Calculated properties

crystal	symmetry	system	functional	remark	result
SrCa2Ag2Al7	R-3m	-	r²SCAN	-	4d orbital population per Ag atom (occupied states) 9.8; band center ε_4d − EF of occupied Ag states -5.66 eV; 3p orbital population per Al atom (occupied states) 2.6; band center ε_3p − EF of occupied Al states -2.89 eV
FeTaSe4	Pmn2_1	-	r²SCAN+rVV10	-	formation energy per atom -0.63 eV/atom
AgGa(SeO4)2	C2/m	holes	r²SCAN + SOC	The holes are so heavy that they may hop rather than move in bands, which the calculation assumes	Seebeck coefficient α for a doping density of 1e+18/cm³ at 600 K 806 uV/K; Seebeck coefficient α for a doping density of 1e+19/cm³ at 600 K 608 uV/K; Seebeck coefficient α for a doping density of 1e+20/cm³ at 600 K 409 uV/K; Seebeck coefficient α for a doping density of 1e+21/cm³ at 600 K 208 uV/K
KYb(CO3)2	C2/c	-	r²SCAN	-	single-crystal elastic constant C11 102 GPa; single-crystal elastic constant C12 93.4 GPa; single-crystal elastic constant C13 33.1 GPa; single-crystal elastic constant C22 139 GPa; single-crystal elastic constant C23 15.8 GPa; single-crystal elastic constant C33 86.4 GPa